IrZrSb [F$\bar{4}$3m, cubic]; r²SCAN, for one domain at 0 K; size of the longitudinal piezoelectric coefficient d along c 0.0 pC/N